orthorhombic Nb3Ag (Cmmm)
functional: WC
density of states within about 0.2 eV of the Fermi level: 0.737 states/eV per atom
mean Fermi velocity: 4.456 10⁵ m/s